Calculations on C11H9Cl2NO6 (P-1) with r²SCAN+rVV10 yield a mean electron effective mass of 32.00 m_e.
With r²SCAN+rVV10, we obtain for Cs3HoTm2Se6 (C2/m) a mean electron effective mass of 0.45 m_e.
With DFT-LDA, we obtain for Mg2MnI6 (C2/m) (remark: doubtful) a mean electron effective mass of 1.26 m_e.
With r²SCAN+rVV10, we obtain for C7H12O10PbS (P-1) a mean electron effective mass of 4.30 m_e.
With r2SCAN meta-GGA, we obtain for Dy(SO4)F (Pnma) a mean electron effective mass of 1.40 m_e.
Calculations on CF4 (Cmc21) with PBEsol+D3 yield a mean electron effective mass of 2.36 m_e.
Calculations on CaRhIrO6 (P-31c) with r2SCAN meta-GGA yield a mean electron effective mass of 5.60 m_e.
Calculations on LiPrO2 (P21/c) with r2SCAN meta-GGA yield a mean electron effective mass of 1.40 m_e.
Calculations on K2BaThTe4 (P2/m) with r²SCAN+rVV10 yield a mean electron effective mass of 0.75 m_e.
With r²SCAN+U+rVV10, we obtain for RbMnInCl4 (P21/m) a mean electron effective mass of 1.30 m_e.
Calculations on SnZrO3 (Amm2) ((010) plane strained biaxially by +0.5%) with r2SCAN meta-GGA yield a mean electron effective mass of 0.38 m_e.
Calculations on SnO (P212121) with r2SCAN meta-GGA yield a mean electron effective mass of 0.39 m_e.
Calculations on C18H8N4O2 (C2/m) (0.5 GPa) with HSE06+D3 (remark: doubtful) yield a mean electron effective mass of 1.33 m_e.
With mTASK, we obtain for GaBr2 (Cm) (with the lattice vectors of GaI2) (remark: doubtful) a mean electron effective mass of 4.35 m_e.
With r²SCAN+U, we obtain for SrAcVO4 (I4mm) a mean electron effective mass of 0.88 m_e.
Calculations on CaBi2S4 (R-3m) with r²SCAN, without spin-orbit coupling, over all directions yield a mean electron effective mass of 0.34 m_e.